Calculated properties

## tetragonal Ti5ZnGa2 (space group I4/mmm)
DFT (r2SCAN) results
cell volume V: 252.7 Å³
number of formula units Z: 2

## cubic MgZrPdGa (space group F-43m)
DFT (PBEsol) results
volume of the unit cell: 276.2 Å³
number of formula units Z: 4

## Ti2NAs (space group R3m)
HSE12 results
unit cell volume (hexagonal axes): 150.2 Å³
number of atoms in the cell: 12

## orthorhombic LaPdZn2In (space group Imm2)
DFT (r2SCAN) results
volume of the unit cell (10 atoms): 210.9 Å³